Calculated properties

As measured, KTaO3 (Pm-3m) has a static permittivity of 242 (cubic perovskite, 298 K). With GGA-PBEsol, we obtain for KTaO3 (Pm-3m) (started as Pm-3m) (remark: doubtful: two programs disagree under PBEsol) a static dielectric constant ε_0 of 699.3.
With r2SCAN and r2SCAN+rVV10, we obtain for Sr2BiInS5 (Cmc21) a static dielectric constant ε_0 of 24.2.